First-principles data

At the DFT-r2SCAN level, BaNb2O3(PO4)2 (R-3c) shows a P–O nearest-neighbor distance of 1.51 angstrom, a Nb–O nearest-neighbor distance of 1.90 angstrom and a Ba–O nearest-neighbor distance of 2.98 angstrom. At the r2SCAN+rVV10 level, K2InTe2 (No. 36) shows an In–Te nearest-neighbor distance of 2.99 angstrom and a K–Te nearest-neighbor distance of 3.37 angstrom. According to r2SCAN+rVV10, CdBrCl2 (No. 2) has a shortest Br–Br bond length of 2.29 angstrom and a Cd–Cl nearest-neighbor distance of 2.62 angstrom. At the DFT-r2SCAN level, Pd6Ag5Au (No. 12) shows a Pd–Ag nearest-neighbor distance of 2.82 angstrom, a shortest Pd–Pd bond length of 2.82 angstrom, a shortest Ag–Ag bond length of 2.83 angstrom and a Pd–Au nearest-neighbor distance of 2.83 angstrom. At the DFT-r2SCAN level, Sc3CoSn (No. 194) shows a Sc–Co nearest-neighbor distance of 2.44 angstrom and a Sc–Sn nearest-neighbor distance of 3.17 angstrom. According to r2SCAN+rVV10, C8H4BrNO3 (No. 33) has a H–N nearest-neighbor distance of 1.03 angstrom, a C–H nearest-neighbor distance of 1.08 angstrom, a C–O nearest-neighbor distance of 1.20 angstrom, a C–N nearest-neighbor distance of 1.34 angstrom, a shortest C–C bond length of 1.38 angstrom and a C–Br nearest-neighbor distance of 1.90 angstrom. At the r2SCAN+rVV10 level, LiTl2U2S6 (No. 12) shows a U–S nearest-neighbor distance of 2.65 angstrom, a Li–S nearest-neighbor distance of 2.69 angstrom and a Tl–S nearest-neighbor distance of 3.17 angstrom. At the DFT-r2SCAN level, Ca2ZrO4 (No. 55) shows a Zr–O nearest-neighbor distance of 2.07 angstrom and a Ca–O nearest-neighbor distance of 2.35 angstrom. At the r2SCAN+rVV10 level, NiPS3 (nickel phosphorus trisulfide) (No. 148) shows a P–S nearest-neighbor distance of 2.04 angstrom and a Ni–S nearest-neighbor distance of 2.44 angstrom. According to r2SCAN+rVV10, K5NaI6 (No. 12) has a Na–I nearest-neighbor distance of 3.31 angstrom and a K–I nearest-neighbor distance of 3.45 angstrom. According to DFT-r2SCAN, Nb3W4Mo (No. 123) has a W–Mo nearest-neighbor distance of 2.75 angstrom and a Nb–W nearest-neighbor distance of 2.78 angstrom. At the DFT-r2SCAN level, ScZrGe2 (No. 13) shows a shortest Ge–Ge bond length of 2.67 angstrom, a Sc–Ge nearest-neighbor distance of 2.76 angstrom and a Zr–Ge nearest-neighbor distance of 2.76 angstrom.